First-principles data

[Boltzmann equation in r2SCAN+rVV10] InAlSb2 in P-4m2, temperature: 300: direction-averaged lattice thermal conductivity κL at 300 K from dispersion-corrected r2SCAN = 15.7 W/(m·K), lattice thermal conductivity along the least conductive direction at 300 K (BTE, r2SCAN) = 13.17 W/(m·K), ratio of largest to smallest principal lattice thermal conductivity at 300 K from the phonon Boltzmann equation at the r²SCAN level = 1.29, ⟨Γ/ω⟩ (phonon BTE, r2SCAN, 300 K) = 0.57 %, fractional contribution of intermode tunnelling to κph at T = 300 K from the phonon Boltzmann equation in r2SCAN = 0.16 %